- Rb2Zn2AsP (P-6m2), Gd on Zn's site, site 1c at 1/3 2/3 0: r2SCAN+rVV10 with HSE06 band edges (remark: further charges may be stable) number of unpaired non-4f electrons (q = +1) 0.00, number of unpaired non-4f electrons (q = 0) 1